First-principles data

C8H6Br2HgN4 (P21/c, No. 14), conduction electrons by HSE06 with spin–orbit coupling => Seebeck coefficient at 900 K (doping 1e+18 per cm³) -726 μV/K, Seebeck coefficient at 900 K (doping 1e+19 per cm³) -528 μV/K, Seebeck coefficient at 900 K (doping 1e+20 per cm³) -328 μV/K, Seebeck coefficient at 900 K (doping 1e+21 per cm³) -121 μV/K
SrCa3Hf4O12 (Pm, No. 6), holes in the valence band by r2SCAN with spin–orbit coupling => Seebeck coefficient at 900 K (doping 1e+18 per cm³) 857 μV/K, Seebeck coefficient at 900 K (doping 1e+19 per cm³) 659 μV/K, Seebeck coefficient at 900 K (doping 1e+20 per cm³) 461 μV/K, Seebeck coefficient at 900 K (doping 1e+21 per cm³) 269 μV/K
rutile titanium dioxide, conduction electrons by HSE06 with spin–orbit coupling => Seebeck coefficient at 900 K (doping 1e+18 per cm³) -857 μV/K, Seebeck coefficient at 900 K (doping 1e+19 per cm³) -659 μV/K, Seebeck coefficient at 900 K (doping 1e+20 per cm³) -461 μV/K, Seebeck coefficient at 900 K (doping 1e+21 per cm³) -265 μV/K
B1 lanthanum arsenide, holes in the valence band by r2SCAN with spin–orbit coupling (remark: The undoped crystal's own electrons and holes change the coefficient by 10 μV/K or more up to 10¹⁹ per cm³ at 300 K, up to 10²⁰ at 600 K and up to 10²⁰ at 900 K, and the second set's often at heavier doping and lower temperature too. Those values, of which some even have their sign reversed, hang on the overlap, and on giving electrons and holes the same relaxation time. r2SCAN can close a real gap. HSE06 gives these bands no gap) => Seebeck coefficient at 900 K (doping 1e+18 per cm³) -42 μV/K, Seebeck coefficient at 900 K (doping 1e+19 per cm³) -32 μV/K, Seebeck coefficient at 900 K (doping 1e+20 per cm³) 64 μV/K, Seebeck coefficient at 900 K (doping 1e+21 per cm³) 136 μV/K
Ba2NiPtO6 (P-3m1, No. 164), holes in the valence band by HSE06 with spin–orbit coupling => Seebeck coefficient at 900 K (doping 1e+18 per cm³) 812 μV/K, Seebeck coefficient at 900 K (doping 1e+19 per cm³) 614 μV/K, Seebeck coefficient at 900 K (doping 1e+20 per cm³) 415 μV/K, Seebeck coefficient at 900 K (doping 1e+21 per cm³) 215 μV/K
Na2Mg2FeH8 (Pbam, No. 55), holes in the valence band by HSE06 with spin–orbit coupling (remark: The holes are so heavy that they may hop rather than move in bands, which the calculation assumes) => Seebeck coefficient at 900 K (doping 1e+18 per cm³) 879 μV/K, Seebeck coefficient at 900 K (doping 1e+19 per cm³) 681 μV/K, Seebeck coefficient at 900 K (doping 1e+20 per cm³) 483 μV/K, Seebeck coefficient at 900 K (doping 1e+21 per cm³) 288 μV/K
BiInO4 (P2/c, No. 13), conduction electrons by HSE06 with spin–orbit coupling => Seebeck coefficient at 900 K (doping 1e+18 per cm³) -410 μV/K, Seebeck coefficient at 900 K (doping 1e+19 per cm³) -221 μV/K, Seebeck coefficient at 900 K (doping 1e+20 per cm³) -77 μV/K
ZrSiSe (zirconium silicon selenide) (P4/nmm, No. 129), holes in the valence band by HSE06 with spin–orbit coupling => Seebeck coefficient at 900 K (doping 1e+18 per cm³) 15 μV/K, Seebeck coefficient at 900 K (doping 1e+19 per cm³) 17 μV/K, Seebeck coefficient at 900 K (doping 1e+20 per cm³) 29 μV/K, Seebeck coefficient at 900 K (doping 1e+21 per cm³) 65 μV/K
augelite (Al2(PO4)(OH)3), conduction electrons by r2SCAN with spin–orbit coupling => Seebeck coefficient at 900 K (doping 1e+18 per cm³) -545 μV/K, Seebeck coefficient at 900 K (doping 1e+19 per cm³) -348 μV/K, Seebeck coefficient at 900 K (doping 1e+20 per cm³) -164 μV/K
Sr3MoO6 (C2/m, No. 12), holes in the valence band by r2SCAN with spin–orbit coupling => Seebeck coefficient at 900 K (doping 1e+18 per cm³) 855 μV/K, Seebeck coefficient at 900 K (doping 1e+19 per cm³) 657 μV/K, Seebeck coefficient at 900 K (doping 1e+20 per cm³) 459 μV/K, Seebeck coefficient at 900 K (doping 1e+21 per cm³) 267 μV/K
Mg3In2Se6 (R3, No. 146), conduction electrons by r2SCAN with spin–orbit coupling => Seebeck coefficient at 900 K (doping 1e+18 per cm³) -442 μV/K, Seebeck coefficient at 900 K (doping 1e+19 per cm³) -250 μV/K, Seebeck coefficient at 900 K (doping 1e+20 per cm³) -97 μV/K
LiGaMo2O8 (P-1), electrons by HSE06 with spin–orbit coupling (remark: The electrons are so heavy that they may hop rather than move in bands, which the calculation assumes) => Seebeck coefficient at 900 K (doping 1e+18 per cm³) -802 μV/K, Seebeck coefficient at 900 K (doping 1e+19 per cm³) -604 μV/K, Seebeck coefficient at 900 K (doping 1e+20 per cm³) -405 μV/K, Seebeck coefficient at 900 K (doping 1e+21 per cm³) -203 μV/K
rock salt barium selenide (Fm-3m, No. 225), conduction electrons by HSE06 with spin–orbit coupling => Seebeck coefficient at 900 K (doping 1e+18 per cm³) -637 μV/K, Seebeck coefficient at 900 K (doping 1e+19 per cm³) -439 μV/K, Seebeck coefficient at 900 K (doping 1e+20 per cm³) -246 μV/K, Seebeck coefficient at 900 K (doping 1e+21 per cm³) -87 μV/K
AgAsSe2 (R-3m, No. 166), conduction electrons by r2SCAN with spin–orbit coupling (remark: The undoped crystal's own electrons and holes change the coefficient by 10 μV/K or more up to 10¹⁹ per cm³ at 300 K, up to 10²⁰ at 600 K and up to 10²⁰ at 900 K, and the second set's often at heavier doping and lower temperature too. Those values hang on the gap, and on giving electrons and holes the same relaxation time. r2SCAN usually makes a gap too narrow. HSE06 gives these bands a gap of 0.36 eV) => Seebeck coefficient at 900 K (doping 1e+18 per cm³) -22 μV/K, Seebeck coefficient at 900 K (doping 1e+19 per cm³) -31 μV/K, Seebeck coefficient at 900 K (doping 1e+20 per cm³) -104 μV/K, Seebeck coefficient at 900 K (doping 1e+21 per cm³) -107 μV/K
NaAlSi (P4/nmm, No. 129), holes in the valence band by r2SCAN with spin–orbit coupling (remark: The undoped crystal's own electrons and holes change the coefficient by 10 μV/K or more up to 10²¹ per cm³ at 300 K, up to 10²¹ at 600 K and up to 10²¹ at 900 K, and the second set's often at heavier doping and lower temperature too. Those values hang on the overlap, and on giving electrons and holes the same relaxation time. r2SCAN can close a real gap. HSE06 gives these bands no gap) => Seebeck coefficient at 900 K (doping 1e+18 per cm³) 55 μV/K, Seebeck coefficient at 900 K (doping 1e+19 per cm³) 55 μV/K, Seebeck coefficient at 900 K (doping 1e+20 per cm³) 61 μV/K, Seebeck coefficient at 900 K (doping 1e+21 per cm³) 65 μV/K
DySb (Fm-3m), holes by r2SCAN with spin–orbit coupling (remark: The undoped crystal's own electrons and holes change the coefficient by 10 μV/K or more up to 10²¹ per cm³ at 300 K, up to 10²¹ at 600 K and up to 10²¹ at 900 K, and the second set's often at heavier doping and lower temperature too. Those values, of which some even have their sign reversed, hang on the overlap, and on giving electrons and holes the same relaxation time. r2SCAN can close a real gap. In the DFT code and without spin-orbit coupling, HSE06 gives these bands no gap) => Seebeck coefficient at 900 K (doping 1e+18 per cm³) -18 μV/K, Seebeck coefficient at 900 K (doping 1e+19 per cm³) -18 μV/K, Seebeck coefficient at 900 K (doping 1e+20 per cm³) -16 μV/K, Seebeck coefficient at 900 K (doping 1e+21 per cm³) 10 μV/K